Task: estimate the r²SCAN result for VNiP (vanadium nickel phosphide) (No. 189).
Answer: net moment per formula unit 1.6 μB

Task: estimate the r²SCAN result for Ti2RuOs intermetallic (No. 225).
Answer: total spin moment 0.00 μB/formula unit

Task: estimate the HSE result for CoPtNiGa intermetallic (No. 129) (remark: doubtful: it relaxed to a cell whose proportions differ from the given one's by over 8%; another spin order may be lower).
Answer: magnetic moment 2.32 μB/formula unit

Q: What does r²SCAN+rVV10 give for germanium ditelluride (No. 14)?
A: The magnetic moment per formula unit is 0.00 μB.